Computed values

| Crystal | Space group | Functional | Result |
|---|---|---|---|
| ScFePt2 | I4/mmm | DFT (r2SCAN) | modulus of elasticity in shear 72 GPa; elastic modulus 190 GPa |
| Sn<sub>5</sub>BiSb<sub>4</sub> | No. 139 | r²SCAN+rVV10 | modulus of elasticity in shear 30.9 GPa; elastic modulus 79.0 GPa; Poisson's ratio (μ) 0.28; calculated density 7.40 g cm⁻³; incompressibility K 59.4 GPa; universal anisotropic index 1.9 |
| Heusler Ru<sub>2</sub>ZrSn | - | DFT (r2SCAN) | modulus of elasticity in shear 115 GPa; elastic modulus 291 GPa; Poisson's ratio (μ) 0.27; calculated density 10.3 g cm⁻³; incompressibility K 209 GPa; universal anisotropic index 0.00 |
| LaMgPd<sub>2</sub>Zn<sub>2</sub> | No. 164 | DFT (r2SCAN) | modulus of elasticity in shear 30.7 GPa; elastic modulus 82.3 GPa; Poisson's ratio (μ) 0.34; calculated density 7.23 g cm⁻³; incompressibility K 84.8 GPa; universal anisotropic index 0.33 |
| C<sub>10</sub>H<sub>12</sub>O<sub>4</sub> | No. 2 | r²SCAN+rVV10 | modulus of elasticity in shear 7.1 GPa; elastic modulus 18.2 GPa; Poisson's ratio (μ) 0.29; calculated density 1.42 g cm⁻³; incompressibility K 12.5 GPa; universal anisotropic index 6.2 |
| ZrNb2Ge6 | C222 | DFT (r2SCAN) | modulus of elasticity in shear 111 GPa; elastic modulus 265 GPa |
| GaAlSbSe | P-3m1 | r²SCAN+rVV10 | modulus of elasticity in shear 21 GPa; elastic modulus 54 GPa |
| Hf<sub>3</sub>SiC<sub>2</sub> | No. 194 | DFT (r2SCAN) | modulus of elasticity in shear 137 GPa; elastic modulus 332 GPa |